DFT results

PBEsol+DMFT at 600 K with a fixed double counting gives V6InSn (Pm-3) (double counting: fixed, bands: pbesol, kelvin: 600) a magnetic-ion share of the DMFT DOS at the gap edge where that share is smaller (0 if gapless or if a wide band sets the gap) of 0.00 % and an electronic heat capacity coefficient by DMFT of 65.6 mJ/(mol K²).

DFT-r2SCAN gives La2RuPN (P4/nmm, tetragonal) an E_hull of 108 meV per atom, a cohesion energy of 5.70 eV per atom, a DOS at the Fermi level of 0.60 per eV per atom, an unenhanced Sommerfeld coefficient γ of 7.05 mJ/(mol K²) and a theoretical density of 7.07 g/cm³.

DFT-r2SCAN gives FeIr3Al4 (P4/mmm, tetragonal) an E_hull of 26 meV per atom, a cohesion energy of 5.89 eV per atom, a DOS at the Fermi level of 0.21 per eV per atom, an unenhanced Sommerfeld coefficient γ of 3.92 mJ/(mol K²), a theoretical density of 11.91 g/cm³ and a formation energy with SOC of -0.824 eV per atom.

DFT-r2SCAN gives Ba5Zn6 (Cmmm, orthorhombic) an E_hull of 30 meV per atom, a cohesion energy of 1.90 eV per atom, a DOS at the Fermi level of 0.93 per eV per atom, an unenhanced Sommerfeld coefficient γ of 24.0 mJ/(mol K²) and a theoretical density of 4.90 g/cm³.

DFT-r2SCAN gives Y3Ir8Cu (R3m, rhombohedral) an E_hull of 75 meV per atom, a cohesion energy of 6.68 eV per atom, a DOS at the Fermi level of 0.82 per eV per atom, an unenhanced Sommerfeld coefficient γ of 23.3 mJ/(mol K²), a theoretical density of 14.88 g/cm³ and a formation energy with SOC of -0.588 eV per atom.

PBEsol+DMFT predicts that Ba4CoNi3Ga8 (Cm, monoclinic) has a linear specific heat coefficient γ of 33.95 mJ/(mol K²).

r2SCAN+rVV10 gives Ca5MgSe6 (C2/m, monoclinic) a S_vib(50 K) of 36 J/(mol K), a S_vib(100 K) of 137 J/(mol K), a S_vib(200 K) of 302 J/(mol K), a S_vib(298 K) of 413 J/(mol K), a S_vib(600 K) of 616 J/(mol K) and a S_vib(1000 K) of 768 J/(mol K).

DFT-r2SCAN predicts that FeCoB2 (Amm2, orthorhombic) has an E_hull of 36 meV per atom, a DOS at the Fermi level of 0.43 per eV per atom, an unenhanced Sommerfeld coefficient γ of 4.04 mJ/(mol K²) and a theoretical density of 7.27 g/cm³.

DFT-r2SCAN predicts that BaMgZnS3 (Cmcm, orthorhombic) has a S_vib(50 K) of 21.0 J/(mol K), a S_vib(100 K) of 64.8 J/(mol K), a S_vib(200 K) of 140.4 J/(mol K), a S_vib(298 K) of 193.8 J/(mol K), a S_vib(600 K) of 294.0 J/(mol K) and a S_vib(1000 K) of 369.6 J/(mol K).

r2SCAN, harmonic predicts that Sr3BN3 (P4/mmm, tetragonal) has a band-edge frequency ratio f_upper/f_lower of the first phononic bandgap calculated with r2SCAN (1 if no gap exists) of 1.09, a zero-point energy (r2SCAN) of 64.5 meV per atom and a vib. entropy (298 K, r2SCAN) of 177.1 J/(mol K).

DFT-r2SCAN predicts that Nb2Fe3Ru (R-3m) has an E_hull of 51 meV per atom, a cohesion energy of 5.61 eV per atom, a DOS at the Fermi level of 0.76 per eV per atom, an unenhanced Sommerfeld coefficient γ of 10.74 mJ/(mol K²) and a theoretical density of 8.86 g/cm³.

PBEsol+DMFT predicts that Nb2Al (Fmmm) has a linear specific heat coefficient γ of 5.613 mJ/(mol K²).

r2SCAN+rVV10 gives a-Ge27S24Sb25Se24 (remark: a learned potential made the glass) a vibrational entropy S_vib at 300 K of 4.68 k_B per atom and a phonon zero-point energy of 29.1 meV per atom.

PBEsol+DMFT gives CuIrI6 (C2/m, monoclinic) a linear specific heat coefficient γ of 17.856 mJ/(mol K²).

DFT-r2SCAN predicts that Sr3BiO3Cl3 (Pnma, orthorhombic) has a constant-volume heat capacity at 50 K of 76 J/(mol K), a constant-volume heat capacity at 100 K of 146 J/(mol K), a constant-volume heat capacity at 200 K of 202 J/(mol K), a constant-volume heat capacity at 298 K of 224 J/(mol K), a constant-volume heat capacity at 600 K of 242 J/(mol K) and a constant-volume heat capacity at 1000 K of 247 J/(mol K).

In the lab, TaN (phase not stated) shows a standard entropy of 42.7 J/(mol K) (298 K). DFT-r2SCAN gives TaN (I41md) a S_vib(50 K) of 1.2 J/(mol K), a S_vib(100 K) of 6.8 J/(mol K), a S_vib(200 K) of 21.4 J/(mol K), a S_vib(298 K) of 34.6 J/(mol K), a S_vib(600 K) of 64.0 J/(mol K) and a S_vib(1000 K) of 88.2 J/(mol K).

DFT-r2SCAN predicts that Y4MgPt (F-43m, cubic) has an E_hull of 0.0 meV per atom, a cohesion energy of 4.53 eV per atom, a DOS at the Fermi level of 0.96 per eV per atom, an unenhanced Sommerfeld coefficient γ of 13.62 mJ/(mol K²), a theoretical density of 5.73 g/cm³ and a formation energy with SOC of -0.551 eV per atom.

r2SCAN+rVV10 gives Ca3AsBr3 (Pm-3m, cubic) a constant-volume heat capacity at 50 K of 69.3 J/(mol K), a constant-volume heat capacity at 100 K of 126.7 J/(mol K), a constant-volume heat capacity at 200 K of 159.6 J/(mol K), a constant-volume heat capacity at 298 K of 167.3 J/(mol K), a constant-volume heat capacity at 600 K of 172.9 J/(mol K) and a constant-volume heat capacity at 1000 K of 174.3 J/(mol K).

PBEsol+DMFT gives Cr5Co3 (Cmmm, orthorhombic) a linear specific heat coefficient γ of 46.776 mJ/(mol K²).

DFT-r2SCAN predicts that amorphous W61Co39 (remark: a learned potential made the glass; some cells are partly ordered) has a vibrational entropy S_vib at 300 K of 4.26 k_B per atom and a phonon zero-point energy of 29.5 meV per atom.

PET-MAD, harmonic, at constant volume, on a structure that the potential relaxed and DFT didn't predicts that Rb5ZnGeBr3 (P2_1/m, monoclinic) has a harmonic heat capacity at 298 K by a learned potential of 246 J/(mol K).

PBEsol+DMFT gives a (1 0 0)-oriented surface of CsCo2S2 (I4/mmm, tetragonal) (5.6 Å thick layer) a linear specific heat coefficient γ of 15.210 mJ/(mol K²).

r2SCAN+rVV10, harmonic, at constant volume predicts that KBaPdTaO6 (F-43m, cubic) has a constant-volume heat capacity at 298 K (r2SCAN, harmonic approximation) of 199 J/(mol K).

DFT-r2SCAN predicts that Ti2V2N3 (C2/m, monoclinic) has an E_hull of 72 meV per atom, a cohesion energy of 6.23 eV per atom, a DOS at the Fermi level of 0.49 per eV per atom, an unenhanced Sommerfeld coefficient γ of 7.98 mJ/(mol K²) and a theoretical density of 5.60 g/cm³.

DFT-r2SCAN predicts that Ti2CoP (P2_1/m, monoclinic) has an E_hull of 109 meV per atom, a cohesion energy of 5.22 eV per atom, a DOS at the Fermi level of 0.70 per eV per atom, an unenhanced Sommerfeld coefficient γ of 6.56 mJ/(mol K²) and a theoretical density of 5.59 g/cm³.

DFT-r2SCAN predicts that MgNbOsAl (F-43m, cubic) has a constant-volume heat capacity at 50 K of 16.0 J/(mol K), a constant-volume heat capacity at 100 K of 46.4 J/(mol K), a constant-volume heat capacity at 200 K of 78.0 J/(mol K), a constant-volume heat capacity at 298 K of 88.8 J/(mol K), a constant-volume heat capacity at 600 K of 96.8 J/(mol K) and a constant-volume heat capacity at 1000 K of 98.8 J/(mol K).

PBEsol+DMFT predicts that HfCoCuAl (Pmm2) has a linear specific heat coefficient γ of 8.308 mJ/(mol K²).

DFT-r2SCAN predicts that Lu2O2S (P-3m1) has a S_vib(50 K) of 9.5 J/(mol K), a S_vib(100 K) of 34.5 J/(mol K), a S_vib(200 K) of 83.0 J/(mol K), a S_vib(298 K) of 122.0 J/(mol K), a S_vib(600 K) of 201.0 J/(mol K) and a S_vib(1000 K) of 263.0 J/(mol K).

r2SCAN+rVV10 gives Sm2TbIn3Te6 (C2/m, monoclinic) (remark: 4f levels left out) an E_hull of 27 meV per atom, a DOS at the Fermi level of 0.02 per eV per atom, an unenhanced Sommerfeld coefficient γ of 0.6 mJ/(mol K²), a theoretical density of 6.42 g/cm³ and a formation energy with SOC of -1.135 eV per atom.

DFT-r2SCAN predicts that NdBi2O4Br (P4/mmm, tetragonal) has a constant-volume heat capacity at 50 K of 53.6 J/(mol K), a constant-volume heat capacity at 100 K of 98.4 J/(mol K), a constant-volume heat capacity at 200 K of 149.6 J/(mol K), a constant-volume heat capacity at 298 K of 172.8 J/(mol K), a constant-volume heat capacity at 600 K of 192.0 J/(mol K) and a constant-volume heat capacity at 1000 K of 196.8 J/(mol K).

DFT-r2SCAN predicts that MgPt2Ga2 (Pmmn, orthorhombic) has an E_hull of 24 meV per atom, a cohesion energy of 4.48 eV per atom, a DOS at the Fermi level of 0.32 per eV per atom, an unenhanced Sommerfeld coefficient γ of 3.75 mJ/(mol K²), a theoretical density of 11 g/cm³ and a formation energy with SOC of -0.703 eV per atom.

DFT-r2SCAN gives Sr4ZrN4 (P-1, triclinic) a S_vib(50 K) of 23.4 J/(mol K), a S_vib(100 K) of 76.5 J/(mol K), a S_vib(200 K) of 173.7 J/(mol K), a S_vib(298 K) of 246.6 J/(mol K), a S_vib(600 K) of 390.6 J/(mol K) and a S_vib(1000 K) of 503.1 J/(mol K).